First-principles data

Within band alignment in G0W0 (on r²SCAN's bands), the double perovskite strontium yttrium tantalate(001) surface (remark: from the mean of two faces 1.4 eV apart; about 1.6 eV more on a face of like energy) is found to have a G0W0 ionization potential of the most stable surface of 6.48 eV and an E$_{vac}$ − E$_{CBM}$ (G_0W_0) of 0.31 eV.